{"compound": "Au(111)/CuAl2-type Ta₂B(101) stack", "method": "r2SCAN+rVV10", "work of separation (WoS) [J/m^2]": 3.58, "metal–substrate work of adhesion W_a (not exceeding 2σ_metal) [J/m^2]": 2.45, "contact angle θ [deg]": 0, "interfacial spacing d [Å]": 1.90}
{"compound": "Y₂O₃(110) on a PbS(110) substrate", "method": "r2SCAN+rVV10", "work of interfacial separation [J/m^2]": 0.81, "closest atomic contact across the interface [Å]": 2.25, "interfacial dipole energy [eV]": -1.03}